{"compound": "Sc2Co2NiSi", "space_group": "Cmcm, No. 63", "method": "DFT-r2SCAN", "magnetic moment [μB per formula unit]": 0.00}
{"compound": "BaPd3ZnSi4", "space_group": "Cmcm, No. 63", "method": "r2SCAN+rVV10", "magnetic moment [μB per formula unit]": 0.00}
{"compound": "Pd3SnH", "space_group": "Pm-3m, No. 221", "method": "r2SCAN+rVV10", "magnetic moment [μB per formula unit]": 0.00}
{"compound": "SrCo3O6", "space_group": "P-31c, No. 163", "method": "r2SCAN+U", "magnetic moment [μB per formula unit]": 0.00}
{"compound": "potassium pentafluoroaluminate", "space_group": "P4/mmm, No. 123", "method": "DFT-PBE", "magnetic moment [μB per formula unit]": 0.00}
{"compound": "Ni3Ir", "space_group": "Pmm2, No. 25", "method": "DFT (LDA)", "magnetic moment [μB per formula unit]": 1.29}
{"compound": "FeCo2NiB2", "space_group": "Fmm2", "method": "DFT-r2SCAN", "remark": "another spin order may be lower", "magnetic moment [μB per formula unit]": 5.63}
{"compound": "TiMoSn", "space_group": "I4/mmm, No. 139", "method": "DFT-r2SCAN", "magnetic moment [μB per formula unit]": 0.00}
{"compound": "hafnium diarsenide", "space_group": "Pnma, No. 62", "method": "DFT-r2SCAN", "magnetic moment [μB per formula unit]": 0.00}
{"compound": "triclinic copper metavanadate", "method": "vdW-DF-C09", "magnetic moment [μB per formula unit]": 0.17}
{"compound": "PbFCl-type NdSF", "method": "HSE06+SOC", "remark": "other calculations of this phase find no net moment", "magnetic moment [μB per formula unit]": 2.94}
{"compound": "NaCoPtO4", "space_group": "Pmmn, No. 59", "method": "DFT-r2SCAN", "magnetic moment [μB per formula unit]": 0.00}
{"compound": "TiNb6Mo", "space_group": "Cmmm, No. 65", "method": "DFT-r2SCAN", "magnetic moment [μB per formula unit]": 0.00}
{"compound": "Mg6MnO8", "space_group": "Cmcm, No. 63", "method": "DFT-HSE06", "magnetic moment [μB per formula unit]": 0.00}
{"compound": "potassium hexachloromanganate(IV)", "space_group": "Fm-3m, No. 225", "method": "DFT-PBEsol", "remark": "other calculations of this phase find no net moment", "magnetic moment [μB per formula unit]": 3.00}
{"compound": "KBa3(N3)Te3", "space_group": "P2/m", "method": "DFT-r2SCAN", "magnetic moment [μB per formula unit]": 0.00}
{"compound": "Li5Nd4C", "space_group": "I4mm, No. 107", "method": "r2SCAN+rVV10", "remark": "4f moments left out; the magnetic order is undecided", "magnetic moment [μB per formula unit]": 1.26}
{"compound": "La3ZnZrSe7", "space_group": "P63, No. 173", "method": "DFT-r2SCAN", "magnetic moment [μB per formula unit]": 0.00}
{"compound": "trimanganese silicide", "space_group": "R-3m, No. 166", "method": "DFT (LDA)", "remark": "another spin order may be lower", "magnetic moment [μB per formula unit]": 4.83}
{"compound": "PbFe3Mn4O12", "space_group": "R-3, No. 148", "method": "PBE+U", "magnetic moment [μB per formula unit]": 0.00}
{"compound": "WRuGe", "space_group": "F-43m", "method": "DFT-HSE06", "magnetic moment [μB per formula unit]": 0.00}
{"compound": "Pt2ZnAl3", "space_group": "Pn-3m, No. 224", "method": "r2SCAN+rVV10", "magnetic moment [μB per formula unit]": 0.00}
{"compound": "Cd2WS4Cl2", "space_group": "C222, No. 21", "method": "r2SCAN+rVV10", "magnetic moment [μB per formula unit]": 0.00}
{"compound": "TiMn2Si6", "space_group": "C222", "method": "DFT-PBE", "magnetic moment [μB per formula unit]": 0.00}
{"compound": "SrCuSeF", "space_group": "P4/nmm, No. 129", "method": "r2SCAN+rVV10", "magnetic moment [μB per formula unit]": 0.00}
{"compound": "spinel cobalt chromite", "space_group": "Fd-3m, No. 227", "method": "DFT-r2SCAN", "magnetic moment [μB per formula unit]": 3.00}
{"compound": "PuIn2", "space_group": "P6/mmm", "method": "r2SCAN+SOC", "remark": "not the ground state", "magnetic moment [μB per formula unit]": 5.58}
{"compound": "Ba2Cu2S", "space_group": "R-3m, No. 166", "method": "DFT-r2SCAN", "magnetic moment [μB per formula unit]": 0.00}
{"compound": "Mg24Ni7VO32", "space_group": "Pm-3m", "method": "r2SCAN+U", "magnetic moment [μB per formula unit]": 5.00}
{"compound": "Sc2CoIn", "space_group": "P4/mmm, No. 123", "method": "DFT-r2SCAN", "remark": "the magnetic order is undecided", "magnetic moment [μB per formula unit]": 1.01}
{"compound": "GdPt3", "space_group": "Pm-3m, No. 221", "method": "DFT-r2SCAN", "magnetic moment [μB per formula unit]": 0.00}
{"compound": "CdAlAsSe", "space_group": "Pca21", "method": "DFT-r2SCAN", "magnetic moment [μB per formula unit]": 0.00}